AgUCl6 (C2/m) by HSE06 hybrid DFT => theoretical band gap 2.49 eV
monoclinic BaSrScNbO6 (Cm), +1% (001) biaxial strain by RS-DDH => theoretical band gap 4.78 eV
fluorite-type NiSi2, +2% (001) biaxial strain by r2SCAN+rVV10 => theoretical band gap 0.00 eV
orthorhombic BaWO4 (Cmcm) by r2SCAN meta-GGA => theoretical band gap 2.53 eV
trigonal ZnS (P3m1) by HSE06 hybrid DFT => theoretical band gap 3.31 eV; vs expt.: ZnS (phase not stated): band gap 3.6 eV (bulk)
orthorhombic Cs2LiMnS4 (Fddd) by HSE06 hybrid DFT => theoretical band gap 1.89 eV
cubic Ba3SrNi (Pm-3m) by r2SCAN meta-GGA => theoretical band gap 0.00 eV
monoclinic RbScGeS4 (P21/m) by HSE06 hybrid DFT => theoretical band gap 2.70 eV
MnFeGa (Pnma) by HSE06 hybrid DFT => theoretical band gap 0.00 eV
triclinic C6H8N3S5Re (P-1) by MGGAC => theoretical band gap 1.88 eV
W4GaC2As (P-6m2) by DFT-LDA => theoretical band gap 0.00 eV
monoclinic CsLaSiSe4 (P21) by HSE06 hybrid DFT => theoretical band gap 3.14 eV
KSrSb (P63/mmc) by r2SCAN meta-GGA => theoretical band gap 0.93 eV
tetragonal Pt2NiAl3 (P-4m2), external pressure of 8 GPa by DFT (PBEsol) => theoretical band gap 0.00 eV
tetragonal Y6In2CN (P4/mmm) by DFT-LDA => theoretical band gap 0.00 eV
tetragonal Ba3Ir4Si16 (I4/mmm) by r2SCAN meta-GGA => theoretical band gap 0.00 eV